GGA-PBEsol gives Ti2NbBi (space group P42/mmc) a total spin moment of 0.00 μB per formula unit.

GGA-PBE predicts that B2 PtMn (space group Pm-3m) (remark: not the ground state) has a total spin moment of 4.39 μB per formula unit.